Compound & Space group & Functional & Remark & Result \\
\hline
triclinic C$_8$H$_{10}$N$_2$O$_4$ & #2 & r²SCAN+rVV10 & - & unit cell volume 408.0 Å³; number of formula units Z 2 \\
full-Heusler Co$_2$TiGe & - & DFT-r2SCAN & - & unit-cell volume 195.5 Å³; number of atoms in the cell 16 \\
tetragonal HfSnC$_2$ & #115 & DFT-PBE & - & cell volume V 65.60 Å³; number of atoms in the cell 4; volume per atom 16.40 Å³ \\
rhombohedral Y$_3$InAlN$_5$ & #160 & DFT-r2SCAN & - & unit cell volume (hexagonal axes) 388.8 Å³; number of atoms in the cell 30 \\
trigonal HfSn$_2$WSe$_8$ & #156 & rev-vdW-DF2 & - & unit cell volume (12 atoms) 295.1 Å³ \\
monoclinic Zr(BO$_3$)F & #11 & DFT-HSE06 & - & unit-cell volume 162.4 Å³; number of formula units Z 2; volume per atom 13.53 Å³ \\
cubic ZrFeCoGa & #216 & DFT-r2SCAN & - & conventional cell volume 226.7 Å³; number of formula units Z 4; volume per atom 14.17 Å³ \\
hexagonal Fe$_3$InSn$_2$ & #191 & rev-vdW-DF2 & not the ground state & unit cell volume (Z = 1) 105.4 Å³; volume per atom 17.56 Å³ \\
monoclinic ScBi$_3$Se$_4$Te$_2$ & #8 & rVV10 & - & cell volume V 617.4 Å³; number of atoms in the cell 20; volume per atom 30.87 Å³ \\
orthorhombic ZrMoTe$_4$ & #59 & DFT (LDA) & - & volume of the unit cell 318.3 Å³; number of atoms in the cell 12 \\
yttrium aluminum gallium silicide Y4AlGaSi4 & C2/m & DFT-PBEsol & - & volume of the conventional unit cell 397.0 Å³; number of atoms in the cell 20; volume per atom 19.85 Å³ \\
rhombohedral MnTiF$_6$ & #148 & r²SCAN+U & - & conventional cell volume (hexagonal axes, 24 atoms) 334.8 Å³; volume per atom 13.95 Å³ \\
ZnCdS2 & P-4m2 & SevenNet-l3i5 (machine-learned potential) & - & cell volume V 92.17 Å³; number of formula units Z 1 \\
AlP2N3 & C2/m & rev-vdW-DF2 & - & volume of the conventional unit cell 293.9 Å³; number of atoms in the cell 24 \\
tetragonal MgWO$_4$ & #88 & DFT (LDA) & - & unit cell volume (24 atoms) 248.1 Å³ \\
tetragonal YAu$_4$Li$_2$ & #139 & DFT-PBEsol & - & unit cell volume (14 atoms) 251.2 Å³ \\
TiS2 & P-3m1 & optB88-vdW & - & volume of the unit cell 57.63 Å³; number of formula units Z 1 \\
monoclinic NbP$_2$ & #12 & SCAN+rVV10 & - & unit cell volume (12 atoms) 190.3 Å³; volume per atom 15.86 Å³ \\
La2AlSi & Pmc21 & DFT-r2SCAN & - & unit-cell volume 222.1 Å³; number of atoms in the cell 8 \\
orthorhombic TiNbMo$_4$ & #65 & DFT-r2SCAN & - & volume of the conventional unit cell (Z = 2) 192.1 Å³ \\
orthorhombic NbRuIrMo & #47 & SCAN & - & unit cell volume (4 atoms) 59.98 Å³; volume per atom 14.99 Å³ \\
monoclinic SnGe$_3$Se$_2$Te$_2$ & #6 & SevenNet-l3i5 (machine-learned potential) & - & cell volume (8 atoms) 219.8 Å³ \\
inverse Heusler Fe$_2$CoSi & #216 & DFT-r2SCAN & - & unit cell volume 172.5 Å³; number of formula units Z 4 \\
LiNO2 & Amm2 & HSEsol & - & conventional cell volume 97.36 Å³; number of atoms in the cell 8 \\